Simulation summary

[r²SCAN] Cu2NbPd9 in #123: g(E_F) = 0.93 per eV per atom
[r²SCAN] AlGe3Y3 in #63: g(E_F) = 0.48 per eV per atom
[r²SCAN] CaCu5P2 in Immm: g(E_F) = 0.29 per eV per atom
[r²SCAN] NiSc5Zn4 in #123: g(E_F) = 0.71 per eV per atom
[r²SCAN] Co4Ga3Ti2 in #164: g(E_F) = 0.35 per eV per atom
[r²SCAN] InGaSn in Fmmm: g(E_F) = 0.42 per eV per atom
[r²SCAN] CrNb2Se4 in #12: g(E_F) = 0.30 per eV per atom
[r²SCAN] Al2Fe3Si in #164: g(E_F) = 0.46 per eV per atom
[r²SCAN+rVV10] CaPd3Sb4Sr2 in #115: g(E_F) = 0.47 per eV per atom
[r²SCAN] Ba2BiGePd6 in #12: g(E_F) = 0.42 per eV per atom
[r²SCAN] C12Rh5Y8 in #12: g(E_F) = 0.20 per eV per atom
[r²SCAN] AuBa2Pd6Si in #12: g(E_F) = 0.32 per eV per atom
[r²SCAN] TlRa2Ca3Cu4O11 in Pmm2: g(E_F) = 0.17 per eV per atom
[r²SCAN] Al2HfV in #123: g(E_F) = 0.44 per eV per atom
[r²SCAN] Au5ScZn4 in #123: g(E_F) = 0.30 per eV per atom
[r²SCAN] Cd3Na3O8Ru in #166: g(E_F) = 0.27 per eV per atom